Calculated properties

According to r2SCAN+U shifted to the HSE06 gap, rhombohedral Mg2MnHfO6 (space group R3, rhombohedral) has a refractive index at long wavelengths of 2.14, an electronic permittivity of 4.59, a refractive index at 589 nm of 2.23, a birefringence at long wavelengths of 0.004, a birefringence at 589 nm of 0.009 and a Abbe number of 16.
According to r2SCAN+rVV10 shifted to the HSE06 gap, monoclinic C16H13Br2ClN2O3 (space group P21, monoclinic) has a refractive index at long wavelengths of 1.77, an electronic permittivity of 3.12, a refractive index at 589 nm of 1.81, a birefringence at long wavelengths of 0.228, a birefringence at 589 nm of 0.251 and a Abbe number of 25.
According to r2SCAN shifted to the HSE06 gap, Na2TiOS2 (space group P21/c) has a refractive index at long wavelengths of 2.05, an electronic permittivity of 4.19, a refractive index at 589 nm of 2.15, a birefringence at long wavelengths of 0.268, a birefringence at 589 nm of 0.344 and a Abbe number of 13.
At the r2SCAN+U shifted to the HSE06 gap level, monoclinic CsCrMoF6 (space group C2/c, monoclinic) shows a refractive index at long wavelengths of 1.46, an electronic permittivity of 2.12, a refractive index at 589 nm of 1.47, a birefringence at long wavelengths of 0.020, a birefringence at 589 nm of 0.021 and a Abbe number of 69.